crystal, symmetry, functional, remark, result
gallium aluminum antimonide GaAl₂Sb₃, Cc, DFT (PBEsol), -, conventional cell volume 695.1 Å³; number of atoms in the cell 24
Sb₄Se₅Te, Pmn2₁, r²SCAN+rVV10, -, conventional cell volume 572.6 Å³; number of formula units Z 2
B₂BaS, P4/mmm, DFT (r2SCAN), -, conventional cell volume 230.9 Å³; number of atoms in the cell 12
Sr₂Pt₄AgGa₃ intermetallic, P-4m2, DFT (r2SCAN), -, conventional cell volume 198.8 Å³; number of atoms in the cell 10
CaNi4Sb12, Im-3, DFT (PBE), -, conventional cell volume (34 atoms) 808.2 Å³; volume per atom 23.77 Å³
Sr₂AgAuBi₂ intermetallic, Cm, DFT (PBEsol), -, conventional cell volume 679.7 Å³; number of formula units Z 4; volume per atom 28.32 Å³
B1 MgO, -, hybrid DFT (HSE06), -, conventional cell volume 74.04 Å³; number of atoms in the cell 8; volume per atom 9.255 Å³
HgSbAs, R3m, PET-OMat-S (machine-learned potential), doubtful: it relaxed to a cell whose proportions differ from the given one's by over 8%, conventional cell volume (hexagonal axes) 277.5 Å³; number of formula units Z 3
Al₂As₆BGaIn₂, Cm, PET-OMAD-S (machine-learned potential), -, conventional cell volume 544.5 Å³; number of atoms in the cell 24
ordered Na₀.₅Li₀.₅CaF₃, R3, DFT (r2SCAN), -, "conventional cell volume (hexagonal axes, 30 atoms) 398.7 Å³"
half-Heusler CoSbTi, F-43m, DFT (PBE), -, conventional cell volume 204.6 Å³; number of atoms in the cell 12
ordered AlP₀.₅As₀.₅, Pmn2₁, PET-OMAD-S (machine-learned potential), -, conventional cell volume (8 atoms) 173.0 Å³
ordered SrHf₀.₅Zr₀.₅O₃, Pmna, DFT (PBEsol), -, conventional cell volume 272.0 Å³; number of atoms in the cell 20
zinc thorium selenide Zn₂ThSe₄, Cccm, r²SCAN+rVV10, -, conventional cell volume (28 atoms) 663.0 Å³
calcium iridium silicide CaIr₄Si₂, P4₂/mnm, DFT (PBEsol), -, conventional cell volume (Z = 2) 217.3 Å³; volume per atom 15.52 Å³
BaHLi₂Sb, Cmcm, DFT (r2SCAN), -, conventional cell volume 432.6 Å³; number of atoms in the cell 20